Simulation summary

La5O2NS4 in C2/m, no. 12, p-type conduction; r2SCAN + spin-orbit coupling; thermoelectric power (TEP) at 900 K with doping of 1e+18 per cubic centimetre: 664 μV/K; thermoelectric power (TEP) at 900 K with doping of 1e+19 per cubic centimetre: 466 μV/K; thermoelectric power (TEP) at 900 K with doping of 1e+20 per cubic centimetre: 265 μV/K; thermoelectric power (TEP) at 900 K with doping of 1e+21 per cubic centimetre: 50 μV/K
LaPtGe2 in Cmcm, no. 63, (001) surface plane, 11.0 Å film; HISS (remark: doubtful: it includes the strain energy of another functional's geometry); surface formation energy: 1.07 J/m2
Y3Ni3InSb2 in Imm2, (010) surface, no spin; r²SCAN; surface formation energy: 1.14 J/m2
CaGeO3 in P21/c; r²SCAN; self-trapped hole (STH) level above E_v: 3.00 eV; stabilisation energy of the self-trapped hole relative to the delocalised hole: 1.167 eV
Ti2CoNiRh2Al2 in P-4m2, no. 115; r²SCAN; density of states at the Fermi energy: 0.53 per eV per atom
Ba4Bi2O in P21/m; r2SCAN+rVV10; hole effective mass at 13° from the c axis: 0.30 m0; effective mass of holes in the b direction: 1.4 m0; m_h* (13° from a*): 3.5 m0
SrCu5P2 in Immm, no. 71; r²SCAN; bulk modulus B_0: 105 GPa
LaAgOS in P4/nmm; r2SCAN + spin-orbit coupling; undoped electrical conductivity over relaxation time along the a axis at 900 K: 0.00012 ×10¹⁸ per Ω m s; σ_cc/τ at zero doping and T = 900 K: 6.7e-05 ×10¹⁸ per Ω m s
Ni5CrO4(BO3)2 in Pmc21, no. 26; HSE06; highest Cr on-site moment magnitude within atom-centered spheres: 2.44 μB; highest Ni on-site moment magnitude within atom-centered spheres: 1.71 μB; highest O on-site moment magnitude within atom-centered spheres: 0.14 μB
BaMg2AuGa in I4mm, no. 107; r²SCAN; L* value: 83; CIE a*: 2; color parameter b*: 0.00; chroma in the CIE L*a*b* colour space: 2
Zn4Ta2O9 in Pbcn; r²SCAN; Ta-site V_zz: 8.10 ×10²¹ V/m²; asymmetry parameter of the electric field gradient at Ta: 0.65; magnitude of the Ta quadrupole coupling constant: 621 MHz; highest-frequency Ta NQR line: 127 MHz
Sc(NH3)Cl3 in P-1, no. 2; r2SCAN+rVV10; 3d-projected electron count per Sc site in the occupied bands: 1.3; VBM-referenced center of mass of the occupied Sc 3d partial DOS: -1.84 eV; 2p-projected electron count per N site in the occupied bands: 4.3; VBM-referenced center of mass of the occupied N 2p partial DOS: -4.30 eV; 1s-projected electron count per H site in the occupied bands: 0.4; VBM-referenced center of mass of the occupied H 1s partial DOS: -5.60 eV
HgMg4S5 in I-4, no. 82; SevenNet-0 (machine-learned potential); formation energy from the elements: -1.15 eV atom⁻¹
La2Y2GePTe2 in P2/m, no. 10; HSE06; formation energy from the elements: -1.63 eV atom⁻¹
Cs2CuF6 in I4/mmm, no. 139; HSE06; highest Cu on-site moment magnitude within atom-centered spheres: 0.52 μB; highest F on-site moment magnitude within atom-centered spheres: 0.14 μB
Fr2NaH3 in I4/mmm, no. 139; PBEsol; lowest zone-center optical phonon frequency (negative if imaginary): -295.4 cm^-1; one-third of the trace of the high-frequency dielectric tensor: 3.934; direction-averaged n(0): 1.984; birefringence (n_e − n_o): 0.013